First-principles data

| compound | symmetry | theory | remark | result |
|---|---|---|---|---|
| HoFe3Cu2 | P6/mmm | r²SCAN | - | volume of the conventional unit cell 88.18 Å³; number of formula units Z 1 |
| orthorhombic TiMo | Cmmm, orthorhombic | GGA-PBE | - | volume of the conventional unit cell 63.78 Å³; number of formula units Z 2; volume per atom 15.94 Å³ |
| tetragonal Pt2AgIn | P4/mmm, tetragonal | LDA | - | volume of the conventional unit cell 64.07 Å³; number of formula units Z 1 |
| LuVO4 | P2/c | SevenNet-l3i5 (machine-learned potential) | - | volume of the conventional unit cell 134.5 Å³; number of atoms in the cell 12 |
| Zn2SSe | R-3m | PET-OMAD-S (machine-learned potential) | - | volume of the conventional unit cell (hexagonal axes) 204.6 Å³; number of atoms in the cell 12 |
| monoclinic BaAl2O4 | C2, monoclinic | AM05 | - | volume of the conventional unit cell 420.4 Å³; number of formula units Z 4 |
| Zn5In2Te4Se4 | C2 | GGA-PBEsol | - | volume of the conventional unit cell (30 atoms) 817.6 Å³ |
| cubic Mg7In | Fm-3m, cubic | GGA-PBEsol | - | volume of the conventional unit cell (Z = 4) 719.7 Å³ |
| orthorhombic CuNiO2 | Pmmm, orthorhombic | GGA-PBE | - | volume of the conventional unit cell (4 atoms) 37.53 Å³; volume per atom 9.383 Å³ |
| tetragonal Nb4Si3 | I4/mmm, tetragonal | GGA-PBEsol | - | volume of the conventional unit cell (Z = 2) 219.6 Å³ |
| monoclinic RbAgF5 | C2/m, monoclinic | r²SCAN | doubtful: two programs disagree under PBEsol | volume of the conventional unit cell (Z = 2) 222.8 Å³ |
| Zn3HgS4 | Pmm2 | PET-OMat-S (machine-learned potential) | - | volume of the conventional unit cell 173.5 Å³; number of atoms in the cell 8; volume per atom 21.69 Å³ |
| tetragonal CsAgCdTe2 | I-4m2, tetragonal | PET-OMat-S+D3(BJ) (machine-learned potential) | - | volume of the conventional unit cell 329.0 Å³; number of formula units Z 2 |
| tetragonal Na5CoSeO2 | P4/mmm, tetragonal | MACE-MPA-0 (machine-learned potential) | - | volume of the conventional unit cell 179.4 Å³; number of atoms in the cell 9; volume per atom 19.93 Å³ |
| beta-RbCrCl3 | - | GGA-PBE | - | volume of the conventional unit cell 563.0 Å³; number of atoms in the cell 20 |
| orthorhombic TiTe5 | Cmcm, orthorhombic | LDA | - | volume of the conventional unit cell 711.1 Å³; number of atoms in the cell 24 |
| tetragonal Ti8PdAuZn2 | I4/mmm, tetragonal | PET-OMAD-S (machine-learned potential) | - | volume of the conventional unit cell 381.7 Å³; number of formula units Z 2 |
| rhombohedral Cs2NaAl3F12 | R-3m, rhombohedral | r2SCAN0 | - | volume of the conventional unit cell (hexagonal axes, Z = 3) 765.7 Å³ |
| orthorhombic RbNbSe3 | Cmc2_1, orthorhombic | r2SCAN+rVV10 | - | volume of the conventional unit cell 566.6 Å³; number of atoms in the cell 20 |
| orthorhombic Sr3ZrSn2O9 | Pmm2, orthorhombic | r²SCAN | doubtful | volume of the conventional unit cell 205.3 Å³; number of atoms in the cell 15 |
| monoclinic Gd2AgPtAl8Ge4 | C2/m, monoclinic | HSE | - | volume of the conventional unit cell 635.4 Å³; number of atoms in the cell 32; volume per atom 19.86 Å³ |
| orthorhombic CrRh2 | Cmcm, orthorhombic | r²SCAN | - | volume of the conventional unit cell (Z = 4) 155.1 Å³; volume per atom 12.92 Å³ |
| rhombohedral InTlBr6 | R-3, rhombohedral | GGA-PBEsol | - | volume of the conventional unit cell (hexagonal axes) 715.6 Å³; number of formula units Z 3 |
| hexagonal UNiZn | P-62m, hexagonal | r²SCAN | - | volume of the conventional unit cell (Z = 3) 152.0 Å³ |